DFT-PBEsol gives Sc5GaN6 in P2/m a frequency of the lowest Γ-point optical mode (negative values denote imaginary frequencies) of 98.57 1/cm.
DFT-r2SCAN gives Sr<sub>5</sub>SeS<sub>3</sub>Te in Cm a frequency of the lowest Γ-point optical mode (negative values denote imaginary frequencies) of 67.46 1/cm, an orientationally averaged electronic relative permittivity ε<sub>r</sub>,∞ of 4.595 and a mean long-wavelength refractive index of 2.143.
PET-MAD-S 1.6 (machine-learned potential) predicts that BaPt<sub>4</sub>Cd in F-43m (+2% equibiaxial strain in (001)) has a frequency of the lowest Γ-point optical mode (negative values denote imaginary frequencies) of 61.72 1/cm.
DFT-PBEsol predicts that PbMgC<sub>2</sub>O<sub>6</sub> in R-3 (cell parameters taken from BaMgC<sub>2</sub>O<sub>6</sub>) has a frequency of the lowest Γ-point optical mode (negative values denote imaginary frequencies) of 77.68 1/cm.
DFT-HSE06 gives BT2 in C2 a frequency of the lowest Γ-point optical mode (negative values denote imaginary frequencies) of 69.16 1/cm.
DFT-HSE06 gives CsCl-type CoSi in Pm-3m (-0.75% biaxial strain in the (001) plane) a frequency of the lowest Γ-point optical mode (negative values denote imaginary frequencies) of 280.4 1/cm.
DFT-HSE06 gives MoWSi<sub>2</sub>C<sub>4</sub> in P3m1 a frequency of the lowest Γ-point optical mode (negative values denote imaginary frequencies) of 70.58 1/cm.
DFT-r2SCAN gives Ca4SeTe3 in Cmmm (+1.5% uniaxial strain along [010]) a frequency of the lowest Γ-point optical mode (negative values denote imaginary frequencies) of 63.44 1/cm, an orientationally averaged electronic relative permittivity ε<sub>r</sub>,∞ of 5.694 and a mean long-wavelength refractive index of 2.386.
PET-MAD-S 1.6 (machine-learned potential) predicts that Mg2CuSn in P4/mmm has a frequency of the lowest Γ-point optical mode (negative values denote imaginary frequencies) of 78.66 1/cm.
vdW-DF2 gives MgCuAl in Imma a frequency of the lowest Γ-point optical mode (negative values denote imaginary frequencies) of 75.97 1/cm.
DFT-PBEsol predicts that perovskite KZnF3 in Pm-3m (at 5 GPa) has a frequency of the lowest Γ-point optical mode (negative values denote imaginary frequencies) of 137.0 1/cm.
MACE-MPA-0 (machine-learned potential) predicts that Heusler ZrPd<sub>2</sub>Al in Fm-3m (+1% equibiaxial strain in (001)) has a frequency of the lowest Γ-point optical mode (negative values denote imaginary frequencies) of 89.55 1/cm.
r2SCAN+D3(BJ) predicts that Sn<sub>2</sub>Pt<sub>2</sub>S<sub>6</sub>TeSe in Cm has a frequency of the lowest Γ-point optical mode (negative values denote imaginary frequencies) of 73.79 1/cm.
DFT-r2SCAN gives Nb<sub>5</sub>Mo in Cmmm (uniaxially strained by -2.4% along [010]) a frequency of the lowest Γ-point optical mode (negative values denote imaginary frequencies) of 125.9 1/cm.
DFT-PBEsol gives LaRu2SiAs in I4mm (at 4 GPa) a frequency of the lowest Γ-point optical mode (negative values denote imaginary frequencies) of 126.6 1/cm.
DFT-PBEsol predicts that HfZrRh<sub>2</sub>P<sub>2</sub> in R3m has a frequency of the lowest Γ-point optical mode (negative values denote imaginary frequencies) of 92.66 1/cm, an orientationally averaged electronic relative permittivity ε<sub>r</sub>,∞ of 15.88 and a mean long-wavelength refractive index of 3.985.
DFT-r2SCAN gives MoRh<sub>2</sub> in Cmcm a frequency of the lowest Γ-point optical mode (negative values denote imaginary frequencies) of 113.8 1/cm.
MACE-MPA-0 (machine-learned potential) predicts that Cu3Au-type VPt<sub>3</sub> has a frequency of the lowest Γ-point optical mode (negative values denote imaginary frequencies) of 114.7 1/cm.
PET-OMat-S (machine-learned potential) gives Ge<sub>3</sub>Pb<sub>3</sub>C<sub>2</sub> in Pmm2 a frequency of the lowest Γ-point optical mode (negative values denote imaginary frequencies) of -33.54 1/cm.
PET-MAD-S 1.6 (machine-learned potential) predicts that Sr2SnPbSi in Pm has a frequency of the lowest Γ-point optical mode (negative values denote imaginary frequencies) of 52.08 1/cm.
DFT-PBEsol predicts that KLuO<sub>2</sub> in R-3m has a frequency of the lowest Γ-point optical mode (negative values denote imaginary frequencies) of 103.6 1/cm, an orientationally averaged electronic relative permittivity ε<sub>r</sub>,∞ of 3.738, a mean long-wavelength refractive index of 1.933 and a Δn (n<sub>e</sub> − n<sub>o</sub>) of -0.161.
GFN1-xTB (tight binding) gives Ga<sub>2</sub>AlPAs<sub>2</sub> in P3m1 a frequency of the lowest Γ-point optical mode (negative values denote imaginary frequencies) of 34.70 1/cm.
DFT-HSE06 gives W<sub>2</sub>Nb in Cmmm a frequency of the lowest Γ-point optical mode (negative values denote imaginary frequencies) of 122.7 1/cm.
DFT-r2SCAN gives BaSr3Ni4Si4 in I4mm (+2.25% biaxial strain in the (100) plane, other dimensions held) a frequency of the lowest Γ-point optical mode (negative values denote imaginary frequencies) of 62.42 1/cm.